Computed values

Task: estimate the r2SCAN result for the (100) NiTlO3 surface (Pnma) (top layer 2 O, then TlO).
Answer: moment within spheres of topmost atoms (Ni) 0.92 μB

Q: What does r2SCAN give for the (001) surface of BaCu2Si2O7 (Pnma) (ending in 2 O over 2 Cu)?
A: The moment within spheres of topmost atoms (Cu) is 0.51 μB.

Q: What does r2SCAN give for the (110) Cu2SrO3 surface (Cmmm) (top layer a half layer of O, then Cu, O and Sr)?
A: The moment within spheres of topmost atoms (Cu) is 0.36 μB.

Q: What does r2SCAN give for the (101) rutile VO2 surface (top layer O, then V)?
A: The moment within spheres of topmost atoms (V) is 0.41 μB.

Task: estimate the r²SCAN+U result for the (01-12) surface of FeIn(BO3)2 (R-3) (ending in half a plane of O over half a plane of B2O2, half a plane of O and FeIn).
Answer: moment within spheres of topmost atoms (Fe) 3.90 μB

Task: estimate the r2SCAN result for the (010) Fe4ScSi2 surface (Pnnm) (top layer a half layer of Sc, then Fe).
Answer: moment within spheres of topmost atoms (Fe) 2.82 μB

Task: estimate the r2SCAN result for the (0001) MnSr3N3 surface (P6_3/m) (top layer MnSr3N3, then MnSr3N3).
Answer: moment within spheres of topmost atoms (Mn) 0.21 μB

Task: estimate the r²SCAN+U result for the (010) NiMg2SrF8 surface (Cmmm) (top layer F, then F and SrMg2NiF4).
Answer: moment within spheres of topmost atoms (Ni) 1.72 μB

Q: What does r2SCAN give for the (101) ULiN2 surface (I4_1/amd) (top layer Li, then N)?
A: The moment within spheres of topmost atoms (U) is 0.91 μB.

Q: What does r2SCAN give for the (110) surface of V3S4 (C2/m) (ending in S over V, S, V, S and V)?
A: The moment within spheres of topmost atoms (V) is 1.60 μB.

Task: estimate the r2SCAN result for the (001) Ni2MgO4 surface (I4_1/amd) (top layer a half layer of Mg, then 2 O).
Answer: moment within spheres of topmost atoms (Ni) 0.80 μB

Task: estimate the r2SCAN result for the (011) Al13Mn2 surface (P-1) (top layer Al, then 2 Al).
Answer: moment within spheres of topmost atoms (Mn) 2.67 μB

Task: estimate the r²SCAN+U result for the (100) MoTaO4 surface (I4_1md) (top layer O, then TaMoO2).
Answer: moment within spheres of topmost atoms (Mo) 1.60 μB

Task: estimate the r2SCAN result for the (001) orthorhombic TiLaO3 surface (top layer 2 O, then O).
Answer: moment within spheres of topmost atoms (Ti) 0.38 μB

Task: estimate the r2SCAN result for the (11-2) Ru2Y5O12 surface (C2/m) (top layer O, then RuO4).
Answer: moment within spheres of topmost atoms (Ru) 1.31 μB

Q: What does r2SCAN give for the (110) GaNi3 surface (Pm-3m) (top layer a half layer of Ni, then NiGa)?
A: The moment within spheres of topmost atoms (Ni) is 0.51 μB.

Task: estimate the r2SCAN result for the (100) surface of Mn3Sn2 (Pnma) (ending in 2 Mn over MnSn).
Answer: moment within spheres of topmost atoms (Mn) 4.15 μB

Q: What does r²SCAN+rVV10 give for the (0001) TaS2 surface (P6_3/mmc) (top layer S, then Ta)?
A: The moment within spheres of topmost atoms (Ta) is 0.29 μB.

Task: estimate the r²SCAN+U+rVV10 result for the (10-13) CdI2-type VI2 surface (P-3m1) (top layer I, then I, V and I).
Answer: moment within spheres of topmost atoms (V) 2.67 μB

Q: What does r²SCAN+U give for the (310) Zn2VO9P2 surface (I4cm) (top layer O, then O, O and ZnOP)?
A: The moment within spheres of topmost atoms (V) is 0.68 μB.

Q: What does r²SCAN+U give for the (010) TaFeO4 surface (P2/c) (top layer 2 O, then Fe)?
A: The moment within spheres of topmost atoms (Fe) is 3.82 μB.

Task: estimate the r2SCAN result for the (001) Cr5Se8 surface (C2/m) (top layer a half layer of Se, then Cr).
Answer: moment within spheres of topmost atoms (Cr) 2.90 μB

Q: What does r2SCAN give for the (110) RhTi5Sb2 surface (I4/mcm) (top layer a half layer of Ti2Sb2, then 2 Ti)?
A: The moment within spheres of topmost atoms (Ti) is 0.33 μB.

Q: What does r2SCAN give for the (111) antiperovskite NiFe3N surface (top layer a half layer of N, then Fe3Ni)?
A: The moment within spheres of topmost atoms (Fe) is 2.73 μB and the moment within spheres of topmost atoms (Ni) is 0.90 μB.

Q: What does r2SCAN give for the (110) ScGd3O surface (Pm-3m) (top layer a half layer of Gd, then GdScO)?
A: The moment within spheres of topmost atoms (Gd) is 7.02 μB and the moment within spheres of topmost atoms (Sc) is 0.53 μB.

Q: What does r2SCAN give for the (011) surface of CuCd2(PO4)2 (P-1) (ending in Cd over O)?
A: The moment within spheres of topmost atoms (Cu) is 0.70 μB.

Q: What does r2SCAN give for the (001) ZrCu2F8 surface (I222) (top layer Cu, then 2 F)?
A: The moment within spheres of topmost atoms (Cu) is 0.75 μB.

Q: What does r²SCAN+U give for the (111) double perovskite MoNiBa2O6 surface (top layer a half layer of Ni, then BaO3)?
A: The moment within spheres of topmost atoms (Ni) is 1.49 μB.